crystal  space group  theory  computed direct band gap [eV]
monoclinic BaCaIn2AsP  C2/m  M05-2X  2.440
Cd2Pb2SSe2Te  Amm2  B1WC  1.740